Calculated properties

With PBEsol+DMFT, we obtain for ε-triiron nitride (Fe3N) an electronic heat capacity coefficient γ of 53.08 mJ/(mol K²). Calculations on CuNb2Sb3 (space group P-4m2) (-0.75% uniaxial strain along [001]) with PBEsol+DMFT yield an electronic heat capacity coefficient γ of 9.468 mJ/(mol K²). Calculations on ordered Cs0.5Rb1.5RhSb2 (space group Amm2) with PBEsol+DMFT yield an electronic heat capacity coefficient γ of 5.720 mJ/(mol K²). With PBEsol+DMFT, we obtain for LaNiSnSi (space group Cmcm) (+5.4% shear strain between [100] and [010]) an electronic heat capacity coefficient γ of 3.972 mJ/(mol K²). Calculations on Lu2IrCo (space group P4/mmm) with PBEsol+DMFT yield an electronic heat capacity coefficient γ of 10.648 mJ/(mol K²). Calculations on Co2Pd2Pt (space group I4mm) with PBEsol+DMFT yield an electronic heat capacity coefficient γ of 109.75 mJ/(mol K²). With PBEsol+DMFT, we obtain for FeCuSi (space group Cmcm) (at 4 GPa) an electronic heat capacity coefficient γ of 12.378 mJ/(mol K²). With PBEsol+DMFT, we obtain for SiCoGe (space group Pnma) (-2% uniaxial strain along [010]) an electronic heat capacity coefficient γ of 4.569 mJ/(mol K²). With PBEsol+DMFT, we obtain for MgNi3(0001) surface (space group P63/mmc) (4.1 Å film) an electronic heat capacity coefficient γ of 62.28 mJ/(mol K²). With PBEsol+DMFT, we obtain for Zr4Ir2Co (space group R-3m) (+1% biaxial strain in the (0001) plane) an electronic heat capacity coefficient γ of 24.731 mJ/(mol K²). Calculations on VIr2Co (space group Pmmn) with PBEsol+DMFT yield an electronic heat capacity coefficient γ of 9.836 mJ/(mol K²). With PBEsol+DMFT, we obtain for CrTaC2(110) surface (space group P4/mmm) (6.5 Å film) an electronic heat capacity coefficient γ of 18.812 mJ/(mol K²). Calculations on RuIrAu2 (space group I-4m2) with PBEsol+DMFT (remark: doubtful: differences from other cells or methods may come from unequal k-meshes, smearings or other settings) yield an electronic heat capacity coefficient γ of 15.132 mJ/(mol K²). With PBEsol+DMFT, we obtain for LaNiGe (space group P4/nmm) an electronic heat capacity coefficient γ of 7.464 mJ/(mol K²). Calculations on LaCu2O4 (space group I41/a) with PBEsol+DMFT yield an electronic heat capacity coefficient γ of 13.888 mJ/(mol K²). Calculations on Zr3VSe8 (space group R-3m) with PBEsol+DMFT yield an electronic heat capacity coefficient γ of 37.73 mJ/(mol K²). Calculations on V3Mn2Al2 (space group R-3m) with PBEsol+DMFT yield an electronic heat capacity coefficient γ of 27.503 mJ/(mol K²). With PBEsol+DMFT, we obtain for NbPt3Se6Te2 (space group P3m1) an electronic heat capacity coefficient γ of 13.12 mJ/(mol K²). With PBEsol+DMFT, we obtain for Ti3O (space group R-3c) an electronic heat capacity coefficient γ of 5.520 mJ/(mol K²). With PBEsol+DMFT, we obtain for TiPtSe3Te (space group Cm) an electronic heat capacity coefficient γ of 2.142 mJ/(mol K²). Calculations on Ni3Te2Se4(110) surface (space group C2/m) (3.6 Å film) with PBEsol+DMFT yield an electronic heat capacity coefficient γ of 29.610 mJ/(mol K²). Calculations on RuIrGeSi (space group Cmmm) with PBEsol+DMFT yield an electronic heat capacity coefficient γ of 4.280 mJ/(mol K²). With PBEsol+DMFT, we obtain for MgTaCo4Ga2 (space group P4/mmm) (+2.25% uniaxial strain along [110], other dimensions held) an electronic heat capacity coefficient γ of 30.392 mJ/(mol K²). Calculations on infinite-layer LaNiO2 (-1.6% biaxial strain in the (001) plane) with PBEsol+DMFT yield an electronic heat capacity coefficient γ of 19.188 mJ/(mol K²).